Calculated properties

## (1 1 0)-oriented CaBiO3 surface [P2_1/c, monoclinic]
r²SCAN+rVV10 results
surface energy per unit area: 1.02 J m-2

## (1 1 -1)-oriented Tb6IrSe5 surface [C2/m, monoclinic]
DFT-r2SCAN results
surface energy per unit area: 0.79 J m-2

## (0 1 0)-oriented ordered TaNiGe0.5Si0.5 surface [Pmc2_1, orthorhombic], d_slab = 14.1 Å
DFT-HSE06 results
remark: doubtful: it includes the strain energy of another functional's geometry
surface energy per unit area: 2.73 J m-2

## (1 1 3)-oriented TiMnCo4Zn2 surface [P4/mmm, tetragonal]
DFT-PBEsol results
surface energy per unit area: 2.63 J m-2

## monoclinic FePO4 [P21/c], (012) surface
r²SCAN+U results
surface energy per unit area: 0.83 J m-2

## CdTe [Pbca], (001) surface
r²SCAN+rVV10 results
surface energy per unit area: 0.26 J m-2

## Co2Ni3 [I4/mmm], (001) surface
DFT-r2SCAN results
surface energy per unit area: 2.52 J m-2

## (1 0 0)-oriented Ba2ThAg2Se5 surface [C2/m, monoclinic], d_slab = 19.0 Å
vdW-DF2 results
remark: doubtful: it includes the strain energy of another functional's geometry
surface energy per unit area: 0.57 J m-2

## Fe2AlO4 spinel [Fd-3m], (111) surface, ending in half a plane of Fe over 4 O
DFT-r2SCAN results
surface energy per unit area: 1.76 J m-2

## Li3VO4 (lithium orthovanadate) [I-42m, tetragonal], (1 1 0) surface plane
r²SCAN+rVV10 results
surface energy per unit area: 0.99 J m-2

## (1 1 1)-oriented pyrochlore cadmium pyrotantalate surface
DFT-r2SCAN results
remark: may be polar
surface energy per unit area: 2.01 J m-2

## (0 0 1)-oriented BaIn2Al2 surface [I4/mmm, tetragonal]
DFT-r2SCAN results
surface energy per unit area: 0.80 J m-2

## (1 1 0)-oriented HgBeS2 surface [I-42d, tetragonal]
r²SCAN+rVV10 results
surface energy per unit area: 0.57 J m-2

## (1 0 1)-oriented Ba3Mg2 surface [P4/mmm, tetragonal], d_slab = 4.2 Å
DFT-PBEsol results
surface energy per unit area: 0.52 J m-2

## (0 0 1)-oriented SnBrF surface [P2_12_12_1, orthorhombic]
DFT-r2SCAN results
surface energy per unit area: 0.06 J m-2

## (1 1 1)-oriented Ag2HgCl4 surface [Cmmm, orthorhombic]
r²SCAN+rVV10 results
surface energy per unit area: 0.29 J m-2

## Zr6Ta2NbC2N7 [R3m], (10-11) surface
DFT-r2SCAN results
surface energy per unit area: 2.23 J m-2

## (0001)-oriented TaCr2C2As surface [P6_3/mmc, hexagonal]
DFT-r2SCAN results
surface energy per unit area: 1.27 J m-2

## Ag2NiF6 [P42/mnm], (103) surface
DFT-r2SCAN results
surface energy per unit area: 0.44 J m-2

## (11-20)-oriented ordered Ga0.5Al0.5Bi surface [R3m, rhombohedral], d_slab = 11.2 Å
HISS results
remark: doubtful: it includes the strain energy of another functional's geometry
surface energy per unit area: 0.47 J m-2

## (0 0 1)-oriented TbRh2Si2 surface [I4/mmm, tetragonal], terminated by half a plane of Tb over Si
DFT-r2SCAN results
surface energy per unit area: 1.75 J m-2

## (0 1 0)-oriented RhSiAsP surface [P2_1, monoclinic]
DFT-r2SCAN results
remark: may be polar
surface energy per unit area: 1.19 J m-2

## (0 1 0)-oriented Zn3Se2Te surface [Cc, monoclinic], d_slab = 12.3 Å
DFT (LDA) results
remark: doubtful: it includes the strain energy of another functional's geometry
surface energy per unit area: 0.45 J m-2

## (1 0 0)-oriented PrOs4B4 surface [P4_2/n, tetragonal], terminated by B over B and Os
DFT-r2SCAN results
surface energy per unit area: 2.46 J m-2

## (1 1 0)-oriented GaAlO3 surface [C2/c, monoclinic]
DFT-r2SCAN results
surface energy per unit area: 1.27 J m-2

## monoclinic Y2O3 [C2/m], (20-1) surface
DFT-r2SCAN results
surface energy per unit area: 0.91 J m-2
expt.: Y2O3 (monoclinic, C2/m): mean surface energy 2.78 J/m² (surface enthalpy)

## MoZnInF6 [P312], (11-20) surface, 5.5 Å film
MACE-MPA-0 (machine-learned potential) results
surface energy per unit area: 0.48 J m-2

## RbMgI3 (rubidium magnesium iodide) [P6_3/mmc, hexagonal], (10-10) surface plane
r²SCAN+rVV10 results
surface energy per unit area: 0.13 J m-2

## (1 0 2)-oriented Cu[B(OH)4]Cl surface [P4/n, tetragonal], terminated by Cl (out of Cu2O2H2Cl2) over H (out of OH), O (out of BO), half a plane of H, half a plane of H, O, B (out of BO), O (out of OH), Cu2O2H2Cl (out of Cu2O2H2Cl2) and OH
DFT-r2SCAN results
surface energy per unit area: 0.30 J m-2

## (1 0 0)-oriented CaMg5Ag2 surface [Immm, orthorhombic], d_slab = 5.4 Å
AM05 results
remark: doubtful: it includes the strain energy of another functional's geometry
surface energy per unit area: 0.90 J m-2

## SrRh2SiGe [P4/nmm], (110) surface, 4.2 Å film
r²SCAN+SOC results
remark: doubtful: it includes the strain energy of another functional's geometry
surface energy per unit area: 1.13 J m-2

## (10-12)-oriented ZrBeB surface [P-6m2, hexagonal]
DFT-r2SCAN results
surface energy per unit area: 2.84 J m-2